First-principles data

When Y2CoO4 in Cmce is calculated with PBE+U, the unit cell volume is 352.5 Å³, the number of atoms in the cell is 28 and the volume per atom is 12.59 Å³. We ran DFT (LDA) on BaPtSb in P-6m2, hexagonal and found that its unit cell volume is 84.25 Å³, its number of atoms in the cell is 3 and its volume per atom is 28.09 Å³.